Compound & Symmetry & Functional & Result \\
\hline
lithium sodium oxide LiNaO & P4/nmm, No. 129 & SevenNet-l3i5+D3(BJ) (machine-learned potential) & unit cell volume (Z = 2) 70.77 Å³; volume per atom 11.80 Å³ \\
Si$_{4}$GeSn$_{3}$ & P2, No. 3 & HSE06 & unit cell volume 203.6 Å³; number of formula units Z 1; volume per atom 25.45 Å³ \\
calcium bismuth iodide CaBiI & P2$_{1}$/m, No. 11 & r2SCAN+rVV10 & unit cell volume 194.9 Å³; number of formula units Z 2 \\
hafnium titanium tin carbide HfTiSnC & P$\bar{6}$m2, No. 187 & r2SCAN & unit cell volume 129.0 Å³; number of formula units Z 2; volume per atom 16.13 Å³ \\
lutetium scandium oxide & P3m1, No. 156 & PBE & unit cell volume (5 atoms) 61.28 Å³ \\
cesium palladium hydride Cs$_{2}$PdH$_{4}$ & P4$_{2}$/mnm, No. 136 & PBEsol & unit cell volume 325.1 Å³; number of atoms in the cell 14 \\
Ru2VSi & Fm-3m & PET-OMATPES (a learned potential that was trained on r2SCAN), at its own relaxed structure and not DFT's & unit cell volume (16 atoms) 205.9 Å³ \\
SiSbTe3 & R-3 & rVV10 & unit cell volume (hexagonal axes, Z = 6) 998.6 Å³ \\
trichromium dicarbide & Cmcm, No. 63 & r2SCAN & unit cell volume (Z = 4) 177.4 Å³; volume per atom 8.869 Å³ \\
Pb$_{2}$CGe & R3m, No. 160 & PBEsol & unit cell volume (hexagonal axes) 254.3 Å³; number of atoms in the cell 12 \\
cesium rubidium palladium carbide CsRbPdC$_{2}$ & P3m1, No. 156 & PBEsol & unit cell volume (5 atoms) 135.6 Å³ \\
tetragonal dimolybdenum nitride & - & LDA & unit cell volume 138.9 Å³; number of formula units Z 4; volume per atom 11.57 Å³ \\